DFT results

r²SCAN gives Mn$_3$NiAs$_2$ (Pmc2$_1$, #26) an energy above hull of 21 meV/atom, a cohesive energy of 3.74 eV/atom, a states at Fermi level of 0.23 per eV per atom, an unenhanced Sommerfeld coefficient of 3.24 mJ/(mol K²) and a density of 6.94 g/cm³.
r2SCAN, harmonic, at constant volume gives Ga$_2$MoO$_6$ (P4$_2$/mnm, #136) a harmonic heat capacity at 298 K by r2SCAN of 167.4 J/(mol K).